CaZr2Pt2 in I4/mmm was studied in r²SCAN, where its elastic constant (C11) equals 183 GPa, its elastic constant (C12) equals 75.1 GPa, its elastic constant (C13) equals 91.5 GPa, its elastic constant (C33) equals 145 GPa, its elastic constant (C44) equals 30.0 GPa and its elastic constant (C66) equals 50.0 GPa. Within r²SCAN, Mo3Cr5 in Cmmm is found to have an interband ε2 (0.5 eV) of 20, an interband ε2 (0.75 eV) of 12, an interband ε2 (1 eV) of 18, an interband ε2 (1.25 eV) of 36, an interband ε2 (1.5 eV) of 41 and an interband ε2 (2 eV) of 35. Zn4MnS5 in Cm was studied in r2SCAN shifted to the HSE06 gap, where its refractive index at 589 nm (at 20° from a) equals 2.36, its refractive index at 589 nm (at 26° from c) equals 2.37 and its refractive index at 589 nm (at 32° from b) equals 2.38. Rb2Sc2NpS6 in C2/m was studied in r2SCAN+rVV10, where its distance to the next valence band of its spin equals 0.03 eV. K24Bi7AuCl48 in P-1 was studied in HSEsol, where its calculated band gap equals 2.20 eV. Nb migration by the vacancy mechanism in Au in Fm-3m (fcc, on Au's site, paired with a vacancy of Au) was studied in r²SCAN, where its migration barrier (in all three dimensions) equals 1.43 eV, its top of the highest hop in which the guest moves equals 1.43 eV, its activation energy of diffusion equals 1.79 eV, its vacancy formation energy equals 0.46 eV and its solute-vacancy binding energy (positive if they attract) equals 0.10 eV. Au3In2Sb2 in C2/m was studied in r²SCAN (remark: metallic, and in good metals electrons carry most of the heat), where its bulk over shear modulus equals 3.67, its longitudinal sound speed equals 3.11 km/s, its transverse sound speed equals 1.39 km/s, its mean sound speed equals 1.57 km/s, its Debye temperature equals 162 K and its minimum lattice thermal conductivity equals 0.39 W/(m K). Li2AgNp3S8 in R3m was studied in r²SCAN, where its calculated band gap equals 0.41 eV. Within HSE, CaPuO4 in R-3m is found to have a largest spin moment on one atom of 2.370 μB. AgCu7 in Fm-3m was studied in r²SCAN, where its density of states within about 0.2 eV of the Fermi level equals 0.304 states/eV per atom. Sc4PtGeO in Cmcm was studied in r²SCAN, where its resistivity times mean free path along worst axis equals 147 ×10⁻¹⁶ Ω m². Within r²SCAN, Mn3Pd4Ge in I4/mmm is found to have an interband ε2 (3 eV) of 15 and an interband ε2 (5 eV) of 7.0. CsRbPbBr4 in I4mm was studied in HSE, where its calculated least direct gap equals 2.78 eV, its calculated band gap with spin-orbit coupling equals 1.90 eV and its calculated least direct gap with spin-orbit coupling equals 1.90 eV. Within MACE-MPA-0 (machine-learned potential), Mg3CuGa3Ge2 in P-62m is found to have a lowest optical phonon at the zone centre (negative if imaginary) of 70.35 cm⁻¹. NiCu2 in P-3m1 was studied in MEAM (force field) (remark: without LO-TO splitting), where its highest zone-center phonon equals 240 cm⁻¹. NaPbGaF6 in P312 was studied in r2SCAN shifted to the HSE06 gap + spin-orbit coupling, where its onset of direct absorption at 1 per μm equals 5.81 eV, its calculated onset above band gap equals 0.05 eV, its onset of direct absorption at 10 per μm equals 6.12 eV, its direct absorption at 589 nm equals 0.00 per μm and its efficiency of an ideal solar cell 0.5 μm thick by direct absorption equals 0.0 %. Within r2SCAN+U, Na4MgFe3(PO4)4 in P-1 is found to have a bulk modulus of 96 GPa. Within r²SCAN, NbWNi6 in Pmm2 is found to have a formation energy of -0.18 eV per atom. the junction between Si0.28125Ge0.6875Sn0.03125 and SiGe (28.125% Ge), (001) orientation, at the in-plane lattice constant of Si0.75Ge0.25 was studied in HSE06 + spin-orbit coupling, where its electron barrier from the first layer into the second equals -0.162 eV, its hole barrier from the first layer into the second equals 0.528 eV, its calculated first layer's gap equals 0.650 eV and its calculated second layer's gap equals 1.02 eV. Within r²SCAN, Ni2CuZn8 in C2/m is found to have an interband ε2 (0.5 eV) of 79, an interband ε2 (0.75 eV) of 43, an interband ε2 (1 eV) of 24, an interband ε2 (1.25 eV) of 18, an interband ε2 (1.5 eV) of 18 and an interband ε2 (2 eV) of 21. Ti4As3 in I-43d was studied in r²SCAN, where its magnetic moment equals 0.00 μB per atom. LiPdGa2 in Fm-3m was studied in r²SCAN, where its unscreened plasma energy of free electrons equals 7.24 eV, its lowest plasmon equals 13.66 eV, its plasmonic quality −ε1/ε2 at 633 nm equals 0.15, its sunlight absorbed by an opaque piece equals 32 %, its daylight through a 10 nm film equals 24 % and its mean interband ε2 from 800 to 2500 nm equals 19. Within r2SCAN+rVV10, LuPS4 in P21/c is found to have an elastic constant (C11) of 32.1 GPa, an elastic constant (C12) of 14.9 GPa, an elastic constant (C13) of 25.0 GPa, an elastic constant (C22) of 72.7 GPa, an elastic constant (C23) of 8.7 GPa and an elastic constant (C33) of 56.2 GPa. Zr4FeAl in P4/mcc was studied in r²SCAN, where its shear modulus equals 39.9 GPa, its Young's modulus equals 106 GPa, its Poisson ratio equals 0.33, its density equals 6.15 g/cm³, its hydrostatic bulk modulus equals 105 GPa and its universal anisotropy index equals 0.21. CsLiCeTe3 in P21/m was studied in r2SCAN shifted to the HSE06 gap + spin-orbit coupling, where its refractive index at 589 nm (nearly perpendicular to the bc plane) equals 2.70, its refractive index at 589 nm (at 8° from c) equals 2.87 and its refractive index at 589 nm (along b) equals 3.06. HgZnTe2 in I-42d was studied in r2SCAN + spin-orbit coupling (remark: The undoped crystal's own electrons and holes change the coefficient by 10 μV/K or more up to 10¹⁸ per cm³ at 600 K and up to 10¹⁹ at 900 K, and the second set's often at heavier doping and lower temperature too. Those values, of which some even have their sign reversed, hang on the gap, and on giving electrons and holes the same relaxation time. r2SCAN usually makes a gap too narrow. HSE06 gives these bands a gap of 0.79 eV), where its undoped Seebeck coefficient with scattering by density of states (300 K) equals -590 μV/K, its undoped Seebeck coefficient with scattering by density of states (600 K) equals -281 μV/K and its undoped Seebeck coefficient with scattering by density of states (900 K) equals -185 μV/K. RbNaMgBr4 in P21/m was studied in r2SCAN+rVV10, where its electron effective mass equals 0.36 electron masses. Within r2SCAN+rVV10, Ca8BiAs5 in I-4 is found to have an electrons per atom (filled shells, Bi 6s) of 1.8, a band centre from the Fermi level (filled shells, Bi 6s) of -10.17 eV, an electrons per atom (filled shells, Bi 6p) of 4.5, a band centre from the Fermi level (filled shells, Bi 6p) of -1.41 eV, an electrons per atom (filled shells, As 4s) of 1.8 and a band centre from the Fermi level (filled shells, As 4s) of -9.47 eV. Within r2SCAN with HSE06 band edges, Cs vacancy in CsNbB2O6 in Pmn21 (in the growth that favours it most) (remark: further charges may be stable) is found to have a formation energy with Fermi level in mid gap of 0.94 eV. NaPd3H in Amm2 was studied in r²SCAN, where its formation energy equals -0.15 eV per atom. F incorporated on the Se sublattice in AgCu2TaSe4 in P-42m was studied in r2SCAN+rVV10 with HSE06 band edges, where its zero phonon line (hole capture at charge 0) equals 1.46 eV, its relaxation energy (hole capture at charge 0) equals 0.56 eV, its emission peak if radiative (hole capture at charge 0) equals 0.90 eV and its emission width at 300 K (hole capture at charge 0) equals 0.41 eV. P2TeO7 in P-1 was studied in r²SCAN, where its mean Bader charge (P) equals 3.88 e, its mean Bader charge (Te) equals 2.68 e and its mean Bader charge (O) equals -1.49 e.